Calculated properties

Tl2HgPaBr6 (P1, triclinic) by r2SCAN+rVV10 => energy above hull 80 meV/atom, cohesive energy 3.30 eV/atom, density 6.08 g/cm³, formation energy with spin-orbit coupling -1.139 eV/atom